SC16 GaAs, at 600 K | r2SCAN | heat-carrier mean free path (median) 83 nm | κ-weighted median phonon speed 2.6 km s⁻¹ | median phonon lifetime (heat-carrying modes) 33 ps
Ca3MgIn (space group Cmcm) | r2SCAN | elastic stiffness constant C11 59.7 GPa | elastic stiffness constant C12 22.6 GPa | elastic stiffness constant C13 1.6 GPa | elastic stiffness constant C22 34.7 GPa | elastic stiffness constant C23 22.2 GPa | elastic stiffness constant C33 60.6 GPa
NiCu3Ag2 (space group P-3m1), +1% uniaxial strain along [0001] | r2SCAN | minimum optical phonon frequency ω_min at the Γ point (imaginary modes negative) 45.81 cm^-1
Ho5Re2O12 (space group C2/m) | r2SCAN | Bader partial charge averaged over Ho sites 2.21 e | Bader partial charge averaged over Re sites 2.29 e | Bader partial charge averaged over O sites -1.30 e
C15H11NO2 (space group P2_1) | r²SCAN+rVV10 | energy above the hull (EAH) 210 meV/atom | crystal binding energy relative to isolated atoms 5.34 eV atom⁻¹ | mass density 1.44 g/cm3
CdGeAs1.5P0.5 (space group I-42d), random alloy | HSE06 | calculated E_g^SOC 0.77 eV | calculated band-gap bowing 0.13 eV
Mn2Pd8S (space group Immm) | r2SCAN | modulus of the sulfur nuclear quadrupole coupling e²Qq/h 3.40 MHz | highest S NQR frequency 1.70 MHz
V4Al23 (space group P6_3/mmc), (10-10) slab, terminated by V over 4 Al and 2 Al | r2SCAN | work function Φ 4.49 eV